At the LDA level, Mg2Cd2ZnSe5 in Imm2 shows a conventional cell volume of 513.4 Å³ and a number of formula units Z of 2.

According to r2SCAN+rVV10, LiTaF6 in R-3 has a conventional cell volume (hexagonal axes, 24 atoms) of 295.9 Å³.

According to r2SCAN+rVV10, Ag2CuSbTe4 in I-42m has a conventional cell volume of 491.4 Å³, a number of formula units Z of 2 and a volume per atom of 30.71 Å³.

At the PBEsol level, D0a MoNi3 shows a conventional cell volume (Z = 2) of 91.45 Å³.

According to PBEsol, MoZrV2Si4 in Pmm2 has a conventional cell volume of 115.9 Å³, a number of atoms in the cell of 8 and a volume per atom of 14.49 Å³.

According to PBE, CdZnSe2 in R3m has a conventional cell volume (hexagonal axes) of 320.3 Å³ and a number of atoms in the cell of 12.

According to PBEsol, Na2Ta2O3S3 in R3 has a conventional cell volume (hexagonal axes, 30 atoms) of 481.7 Å³.

At the r2SCAN+rVV10 level, Ga7Al in Pm shows a conventional cell volume of 152.2 Å³, a number of formula units Z of 1 and a volume per atom of 19.02 Å³.